Task: estimate the HSE06+D3(BJ) result for C5H5BO4 (P21/c, No. 14) (+2.4% biaxial strain in the (001) plane, other dimensions held).
Answer: computed direct band gap 3.786 eV and hole eff. mass (directional harmonic avg.) 2.859 mₑ

Task: estimate the DFT (r2SCAN) result for N2WZn (P63/mmc, No. 194).
Answer: hole eff. mass (directional harmonic avg.) 0.644 mₑ

Q: What does r²SCAN+rVV10 give for BrClHK3 (P21/m, No. 11)?
A: The energy above the ground-state hull is 23 meV/atom, the atomisation energy per atom is 2.82 eV/atom and the theoretical density is 2.20 g/cc.

Q: What does r²SCAN with spin–orbit coupling give for holes in pyrite-type magnesium peroxide?
A: The Seebeck coefficient at 600 K and a carrier concentration of 1e+18 cm⁻³ is 845 μV K⁻¹, the Seebeck coefficient at 600 K and a carrier concentration of 1e+19 cm⁻³ is 646 μV K⁻¹, the Seebeck coefficient at 600 K and a carrier concentration of 1e+20 cm⁻³ is 448 μV K⁻¹ and the Seebeck coefficient at 600 K and a carrier concentration of 1e+21 cm⁻³ is 252 μV K⁻¹.

Q: What does a photovoltaic cell's simulation (drift-diffusion, with HSE06's gap and AMSET on r²SCAN's bands) give for CuLa3Se7Sn (P63, No. 173)?
A: The power conversion efficiency under 520 nm laser illumination is 7.1 %, the fill factor under 520 nm laser illumination is 50 %, the short-circuit current density J_sc normalized to laser irradiance at 520 nm is 92 mA/W and the open-circuit voltage under 520 nm laser illumination is 1.53 V.

Q: What does hybrid DFT (HSE06) give for K3Pa2PuTe6 (C2/m, No. 12)?
A: The computed energy gap for one spin direction is 2.34 eV.

Q: What does r²SCAN+U+rVV10 give for V3SBr7 (Cm)?
A: The energy above the ground-state hull is 28 meV/atom and the theoretical density is 4.41 g/cc.

Task: estimate the DFT (r2SCAN) result for Au3Ca2Ga2Pd (P3m1, No. 156).
Answer: volume 20.2 Å^3/atom

Task: estimate the r²SCAN+rVV10 result for WS2 monolayer on a W(110) electrode.
Answer: unrelaxed work of adhesion 1.541 J/m2, interlayer spacing at the contact 2.379 Å, contact work function 4.904 eV and vacuum level shift on adding the 2D layer -0.375 eV

Task: estimate the DFT (r2SCAN) result for B4Fe4Hf (P42/nmc, No. 137).
Answer: N(E_F) including spin-orbit coupling 0.30 per eV per atom and spin-orbit-corrected cohesive energy E_coh 5.75 eV/atom

Q: What does DFT (r2SCAN) give for the Ag impurity in Al at T = 550 K?
A: The free energy of grain boundary segregation is -0.219 eV, the solute segregation energy at the strongest trapping site is -0.273 eV and the solute misfit volume is 1.89 Å^3.

Task: estimate the DFT (r2SCAN) result for NbS6Ta2 (C2/m, No. 12).
Answer: theoretical density 5.68 g/cc, energy above the convex hull of competing phases 20 meV/atom, atomisation energy per atom 5.64 eV/atom and density of states at the Fermi energy 0.34 per eV per atom

Task: estimate the hybrid DFT (HSE06) result for AgAuK2Te2 (P-6m2, No. 187).
Answer: volume 32.2 Å^3/atom

Q: What does DFT (r2SCAN) give for amorphous Si71N23C6 at 2.488 g/cm³ (remark: a learned potential made the glass)?
A: The static relative permittivity is 15.503.

Task: estimate the r²SCAN+rVV10 result for N-terminated ε-Fe2N-structured Ta2N(0001) covered by Mo(110).
Answer: ideal work of separation (W_sep) 4.08 J/m2, W_ad (capped at 2γ_metal) 4.08 J/m2, contact angle θ 77.8 degrees and metal–substrate distance 1.31 Å

Q: What does DFT (r2SCAN) give for Al7As3Bi4 (R3m, No. 160)?
A: The theoretical density is 5.309 g/cc, the mean nearest-neighbour distance is 2.580 Å, the lattice constant a is 4.285 Å, the lattice parameter c is 73.75 Å and the Bi-site bond length averaged over the 4 nearest neighbours is 2.692 Å.